First-principles data

## IrCu2Al (space group F-43m)
MACE-MPA-0 (machine-learned potential) results
volume of the unit cell: 208.4 Å³
number of atoms in the cell: 16